Calculated properties

Within DFT-r2SCAN, the 99Ru Mössbauer spectrum of AlRu2Y2 (C2/c) is found to have a Ru isomer shift relative to Ru metal of 0.09 mm/s, a Ru quadrupole coupling constant of -0.65 mm/s, a principal EFG component Vzz at the Ru site of -8.35 ×10²¹ V/m² and a ηQ(Ru) of 0.38.
Within DFT-r2SCAN, the 99Ru Mössbauer spectrum of B2La2N2NiRu (P-4m2) is found to have a Ru isomer shift relative to Ru metal of 0.01 mm/s, a Ru quadrupole coupling constant of 1.12 mm/s, a principal EFG component Vzz at the Ru site of 14.4 ×10²¹ V/m² and a ηQ(Ru) of 0.00.
Within DFT-r2SCAN, the 99Ru Mössbauer spectrum of CoGeMnRu (F-43m) is found to have a Ru isomer shift relative to Ru metal of -0.34 mm/s, a Ru quadrupole coupling constant of 0.21 mm/s, a principal EFG component Vzz at the Ru site of 2.69 ×10²¹ V/m² and a ηQ(Ru) of 0.00.
Within DFT-r2SCAN, the 99Ru Mössbauer spectrum of Ta2VRu (Fm-3m) is found to have a Ru isomer shift relative to Ru metal of 0.15 mm/s and a Ru quadrupole coupling constant of 0.00 mm/s.
Within DFT-r2SCAN, the 99Ru Mössbauer spectrum of Nb3RuTa4 (P4/mmm) is found to have a Ru isomer shift relative to Ru metal of -0.06 mm/s, a Ru quadrupole coupling constant of -0.66 mm/s, a principal EFG component Vzz at the Ru site of -8.57 ×10²¹ V/m² and a ηQ(Ru) of 0.00.
The 99Ru Mössbauer spectrum of Y2RuZn6 (P-3m1) was studied in DFT-r2SCAN, where its Ru isomer shift relative to Ru metal equals -0.37 mm/s, its Ru quadrupole coupling constant equals 0.28 mm/s, its principal EFG component Vzz at the Ru site equals 3.61 ×10²¹ V/m² and its ηQ(Ru) equals 0.00.
Within DFT-r2SCAN, the 99Ru Mössbauer spectrum of Na4NiO6Ru (C2) is found to have a Ru isomer shift relative to Ru metal of 0.06 mm/s, a Ru quadrupole coupling constant of 0.24 mm/s, a principal EFG component Vzz at the Ru site of 3.06 ×10²¹ V/m² and a ηQ(Ru) of 0.66.
The 99Ru Mössbauer spectrum of FeRuSiV (F-43m) was studied in DFT-r2SCAN, where its Ru isomer shift relative to Ru metal equals -0.13 mm/s, its Ru quadrupole coupling constant equals -0.02 mm/s, its principal EFG component Vzz at the Ru site equals -0.25 ×10²¹ V/m² and its ηQ(Ru) equals 0.00.